Calculated properties

DFT-r2SCAN gives La3Mg7Pt4 (space group C2/m) a second-order elastic constant C11 of 105 GPa, a second-order elastic constant C12 of 65.6 GPa, a second-order elastic constant C13 of 39.6 GPa, a second-order elastic constant C22 of 99.0 GPa, a second-order elastic constant C23 of 61.7 GPa and a second-order elastic constant C33 of 94.5 GPa.
DFT-r2SCAN gives Cu3S2F2 (space group P21/c) a second-order elastic constant C46 of -9.7 GPa.
DFT-r2SCAN gives ScMgZn4 (space group P6/mmm) a second-order elastic constant C11 of 166 GPa, a second-order elastic constant C12 of 47.4 GPa, a second-order elastic constant C13 of 27.5 GPa, a second-order elastic constant C33 of 120 GPa and a second-order elastic constant C44 of 31.0 GPa.
r2SCAN+rVV10 and r2SCAN predicts that ordered Cd0.2Zn0.8Te (space group P3m1) has a second-order elastic constant C11 of 78.8 GPa, a second-order elastic constant C12 of 37.0 GPa, a second-order elastic constant C13 of 28.6 GPa, a second-order elastic constant C33 of 100 GPa, a second-order elastic constant C44 of 17.1 GPa and a second-order elastic constant C14 of 0.0 GPa.
DFT-r2SCAN predicts that Ag2GeS3 (space group Cmc21) has a second-order elastic constant C11 of 65.7 GPa, a second-order elastic constant C12 of 50.0 GPa, a second-order elastic constant C13 of 40.8 GPa, a second-order elastic constant C22 of 83.9 GPa, a second-order elastic constant C23 of 48.6 GPa and a second-order elastic constant C33 of 89.1 GPa.
DFT-r2SCAN predicts that KYSiS4 (space group P21) has a second-order elastic constant C44 of 9.0 GPa, a second-order elastic constant C55 of 12.6 GPa, a second-order elastic constant C66 of 18.7 GPa, a second-order elastic constant C15 of -8.8 GPa, a second-order elastic constant C25 of 0.0 GPa and a second-order elastic constant C35 of -1.0 GPa.
DFT-r2SCAN gives Sc4GeS2 (space group Cmcm) a second-order elastic constant C11 of 165 GPa, a second-order elastic constant C12 of 69.4 GPa, a second-order elastic constant C13 of 51.1 GPa, a second-order elastic constant C22 of 140 GPa, a second-order elastic constant C23 of 69.9 GPa and a second-order elastic constant C33 of 165 GPa.
DFT-r2SCAN gives La2IrGe (space group P21/m) a second-order elastic constant C11 of 86.3 GPa, a second-order elastic constant C12 of 62.0 GPa, a second-order elastic constant C13 of 49.4 GPa, a second-order elastic constant C22 of 111 GPa, a second-order elastic constant C23 of 76.0 GPa and a second-order elastic constant C33 of 101 GPa.
DFT-r2SCAN predicts that La2NiRh2 (space group Immm) has a second-order elastic constant C11 of 160 GPa, a second-order elastic constant C12 of 86.4 GPa, a second-order elastic constant C13 of 75.9 GPa, a second-order elastic constant C22 of 139 GPa, a second-order elastic constant C23 of 64.3 GPa and a second-order elastic constant C33 of 151 GPa.
r2SCAN+rVV10 gives Gd6CoCl10 (space group P-1) a second-order elastic constant C44 of 8.7 GPa, a second-order elastic constant C55 of 12.4 GPa, a second-order elastic constant C66 of 11.8 GPa, a second-order elastic constant C14 of -0.4 GPa, a second-order elastic constant C15 of -2.1 GPa and a second-order elastic constant C16 of 1.7 GPa.
DFT-r2SCAN predicts that AgZnAl (space group Imm2) has a second-order elastic constant C44 of 71.8 GPa, a second-order elastic constant C55 of 60.7 GPa and a second-order elastic constant C66 of 29.2 GPa.
DFT-r2SCAN gives ScCuAu (space group I4mm) a second-order elastic constant C11 of 152 GPa, a second-order elastic constant C12 of 108 GPa, a second-order elastic constant C13 of 92.8 GPa, a second-order elastic constant C33 of 226 GPa, a second-order elastic constant C44 of 48.1 GPa and a second-order elastic constant C66 of 94.3 GPa.
DFT-r2SCAN gives rutile-type ruthenium(IV) oxide a second-order elastic constant C11 of 308 GPa, a second-order elastic constant C12 of 243 GPa, a second-order elastic constant C13 of 194 GPa, a second-order elastic constant C33 of 542 GPa, a second-order elastic constant C44 of 125 GPa and a second-order elastic constant C66 of 238 GPa.
DFT-r2SCAN predicts that TaNbWMo (space group F-43m) has a second-order elastic constant C11 of 391 GPa, a second-order elastic constant C12 of 166 GPa and a second-order elastic constant C44 of 59.5 GPa.
DFT-r2SCAN gives Zr3C2 (space group P-3m1) a second-order elastic constant C11 of 331 GPa, a second-order elastic constant C12 of 93.0 GPa, a second-order elastic constant C13 of 64.5 GPa, a second-order elastic constant C33 of 236 GPa, a second-order elastic constant C44 of 19.8 GPa and a second-order elastic constant C14 of -18.8 GPa.
DFT-r2SCAN predicts that Ca2Pt2In3Ge (space group Cm) has a second-order elastic constant C11 of 118 GPa, a second-order elastic constant C12 of 48.3 GPa, a second-order elastic constant C13 of 47.4 GPa, a second-order elastic constant C22 of 147 GPa, a second-order elastic constant C23 of 75.6 GPa and a second-order elastic constant C33 of 107 GPa.
DFT-r2SCAN gives copper germanium sulfide (space group Cmc21) a second-order elastic constant C11 of 138 GPa, a second-order elastic constant C12 of 59.7 GPa, a second-order elastic constant C13 of 44.6 GPa, a second-order elastic constant C22 of 134 GPa, a second-order elastic constant C23 of 45.4 GPa and a second-order elastic constant C33 of 162 GPa.
r2SCAN+rVV10 gives AgCu2TaSe4 (space group P-42m) a second-order elastic constant C11 of 75.8 GPa, a second-order elastic constant C12 of 17.4 GPa, a second-order elastic constant C13 of 14.7 GPa, a second-order elastic constant C33 of 65.0 GPa, a second-order elastic constant C44 of 11.1 GPa and a second-order elastic constant C66 of 20.4 GPa.
DFT-r2SCAN predicts that YZrPt2 (space group Amm2) has a second-order elastic constant C44 of 22.3 GPa, a second-order elastic constant C55 of 51.3 GPa and a second-order elastic constant C66 of 66.3 GPa.
DFT-r2SCAN gives Sr2GaGe (space group P21/m) a second-order elastic constant C44 of 36.2 GPa, a second-order elastic constant C55 of 24.3 GPa, a second-order elastic constant C66 of 29.1 GPa, a second-order elastic constant C15 of 1.8 GPa, a second-order elastic constant C25 of 0.7 GPa and a second-order elastic constant C35 of 1.1 GPa.
DFT-r2SCAN gives Ta2Nb3B6 (space group Cmmm) a second-order elastic constant C11 of 579 GPa, a second-order elastic constant C12 of 131 GPa, a second-order elastic constant C13 of 178 GPa, a second-order elastic constant C22 of 583 GPa, a second-order elastic constant C23 of 166 GPa and a second-order elastic constant C33 of 502 GPa.
r2SCAN+U predicts that Pb2V5O12 (space group P2/c) has a second-order elastic constant C46 of 0.6 GPa.
r2SCAN+U gives chromium metaphosphate (space group P21/c) a second-order elastic constant C44 of 47.1 GPa, a second-order elastic constant C55 of 35.8 GPa, a second-order elastic constant C66 of 29.4 GPa, a second-order elastic constant C15 of 1.7 GPa, a second-order elastic constant C25 of -1.7 GPa and a second-order elastic constant C35 of -15.8 GPa.
DFT-r2SCAN predicts that Ti3IrS6 (space group R-3) has a second-order elastic constant C11 of 175 GPa, a second-order elastic constant C12 of 48.3 GPa, a second-order elastic constant C13 of 59.3 GPa, a second-order elastic constant C33 of 179 GPa, a second-order elastic constant C44 of 73.6 GPa and a second-order elastic constant C14 of -2.4 GPa.
DFT-r2SCAN predicts that Mn2Pt4Zn3 (space group C2/m) has a second-order elastic constant C11 of 259 GPa, a second-order elastic constant C12 of 142 GPa, a second-order elastic constant C13 of 122 GPa, a second-order elastic constant C22 of 232 GPa, a second-order elastic constant C23 of 142 GPa and a second-order elastic constant C33 of 243 GPa.
DFT-r2SCAN gives Ca2Ni2Ag (space group Immm) a second-order elastic constant C44 of 23.8 GPa, a second-order elastic constant C55 of 25.9 GPa and a second-order elastic constant C66 of 44.3 GPa.
DFT-r2SCAN predicts that strontia (space group Pm-3m) has a second-order elastic constant C11 of 310 GPa, a second-order elastic constant C12 of -2.3 GPa and a second-order elastic constant C44 of 2.7 GPa.
DFT-r2SCAN gives HfNbO4 (space group P21/c) a second-order elastic constant C11 of 324 GPa, a second-order elastic constant C12 of 207 GPa, a second-order elastic constant C13 of 174 GPa, a second-order elastic constant C22 of 283 GPa, a second-order elastic constant C23 of 191 GPa and a second-order elastic constant C33 of 366 GPa.
DFT-r2SCAN predicts that Y3PdZn3Si2 (space group P-62m) has a second-order elastic constant C11 of 139 GPa, a second-order elastic constant C12 of 38.0 GPa, a second-order elastic constant C13 of 87.6 GPa, a second-order elastic constant C33 of 146 GPa and a second-order elastic constant C44 of 80.0 GPa.
DFT-r2SCAN predicts that YMn2GaC (space group Cmcm) has a second-order elastic constant C44 of 61.7 GPa, a second-order elastic constant C55 of 86.2 GPa and a second-order elastic constant C66 of 63.6 GPa.
DFT-r2SCAN predicts that Ca2MgPd3Sn4 (space group P-4m2) has a second-order elastic constant C11 of 89.5 GPa, a second-order elastic constant C12 of 51.6 GPa, a second-order elastic constant C13 of 71.3 GPa, a second-order elastic constant C33 of 107 GPa, a second-order elastic constant C44 of 19.1 GPa and a second-order elastic constant C66 of 24.4 GPa.
DFT-r2SCAN gives BaGa2O4 (space group Cmc21) a second-order elastic constant C11 of 111 GPa, a second-order elastic constant C12 of 51.2 GPa, a second-order elastic constant C13 of 37.0 GPa, a second-order elastic constant C22 of 161 GPa, a second-order elastic constant C23 of 77.4 GPa and a second-order elastic constant C33 of 140 GPa.